DFT results

1. ThTl₃ (Pm-3m): DFT (r2SCAN) logarithmic moment ω_log of the Eliashberg spectral function at the r2SCAN level 7.6 meV, clean-limit London penetration depth (r2SCAN) 36 nm, intrinsic coherence length ξ0 from r²SCAN 2742 nm, twice the first moment of the Eliashberg function α²F(ω) 33 meV²
2. Ge₂Mo₂N₅ (P6₃/mmc): DFT (r2SCAN) logarithmic moment ω_log of the Eliashberg spectral function at the r2SCAN level 35.1 meV, clean-limit London penetration depth (r2SCAN) 82 nm, intrinsic coherence length ξ0 from r²SCAN 1423 nm, r2SCAN-calculated λ × mean-squared phonon energy 674 meV²